RuNb (space group P4/nmm, no. 129) by LDA → conventional cell volume (4 atoms) 61.77 Å³, volume per atom 15.44 Å³
AlTaNb6 (space group Cmmm, no. 65) by r2SCAN → conventional cell volume (Z = 2) 283.6 Å³
MnK2As2O7 (space group P-42_1m, no. 113) by r²SCAN+U → conventional cell volume (24 atoms) 403.9 Å³
GaSrP (space group Pnma, no. 62) by r2SCAN → conventional cell volume (Z = 8) 614.9 Å³